r2SCAN gives CuCoTi<sub>6</sub> (No. 139) an E<sub>hull</sub> of 53 meV atom⁻¹, a cohesion energy of 4.68 eV/atom, an electronic density of states at the Fermi level N(E<sub>F</sub>) of 0.75 per eV per atom, an unenhanced Sommerfeld coefficient γ of 14.16 mJ/(mol K²) and a volumetric mass density of 5.50 g/cm³. r2SCAN gives Al<sub>9</sub>Ca<sub>2</sub>Sr<sub>3</sub> (No. 166) an E<sub>hull</sub> of 15 meV atom⁻¹, a cohesion energy of 3.30 eV/atom, an electronic density of states at the Fermi level N(E<sub>F</sub>) of 0.38 per eV per atom, an unenhanced Sommerfeld coefficient γ of 12.5 mJ/(mol K²) and a volumetric mass density of 2.89 g/cm³. r2SCAN gives CuCoLa (No. 14) an E<sub>hull</sub> of 146 meV atom⁻¹, a cohesion energy of 4.16 eV/atom, an electronic density of states at the Fermi level N(E<sub>F</sub>) of 0.73 per eV per atom, an unenhanced Sommerfeld coefficient γ of 5.13 mJ/(mol K²) and a volumetric mass density of 7.59 g/cm³. r2SCAN+rVV10 predicts that WBa<sub>3</sub>N<sub>3</sub> (No. 176) has an E<sub>hull</sub> of 31 meV atom⁻¹, a cohesion energy of 5.19 eV/atom, an electronic density of states at the Fermi level N(E<sub>F</sub>) of 0.14 per eV per atom, an unenhanced Sommerfeld coefficient γ of 2.24 mJ/(mol K²), a volumetric mass density of 6.28 g/cm³ and a formation enthalpy with spin-orbit coupling of -0.980 eV/atom. r2SCAN predicts that Zr<sub>5</sub>CS<sub>5</sub> (No. 12) has an E<sub>hull</sub> of 62 meV atom⁻¹, a cohesion energy of 6.31 eV/atom, an electronic density of states at the Fermi level N(E<sub>F</sub>) of 0.28 per eV per atom, an unenhanced Sommerfeld coefficient γ of 7.4 mJ/(mol K²) and a volumetric mass density of 5.16 g/cm³. r2SCAN predicts that Fe<sub>10</sub>NbY (No. 47) has an E<sub>hull</sub> of 120 meV atom⁻¹, a cohesion energy of 4.66 eV/atom, an electronic density of states at the Fermi level N(E<sub>F</sub>) of 0.60 per eV per atom, an unenhanced Sommerfeld coefficient γ of 17.0 mJ/(mol K²) and a volumetric mass density of 7.30 g/cm³. r2SCAN predicts that WSc<sub>6</sub>Sb<sub>2</sub> (No. 189) has an E<sub>hull</sub> of 33 meV atom⁻¹, a cohesion energy of 4.70 eV/atom, an electronic density of states at the Fermi level N(E<sub>F</sub>) of 0.37 per eV per atom, an unenhanced Sommerfeld coefficient γ of 7.83 mJ/(mol K²), a volumetric mass density of 5.61 g/cm³ and a formation enthalpy with spin-orbit coupling of -0.561 eV/atom. r2SCAN predicts that Zn<sub>20</sub>Fe<sub>2</sub>Tb (No. 227) has an E<sub>hull</sub> of 23 meV atom⁻¹, an electronic density of states at the Fermi level N(E<sub>F</sub>) of 0.27 per eV per atom, an unenhanced Sommerfeld coefficient γ of 15.0 mJ/(mol K²), a volumetric mass density of 7.79 g/cm³ and a total magnetic moment μ<sub>tot</sub> excluding 4f electrons of 2.35 μB per formula unit.